{"compound": "MgCdSSe", "space_group": "P3m1, No. 156", "system": "6 GPa", "method": "DFT (PBEsol)", "relative volume variation [%]": -8.621}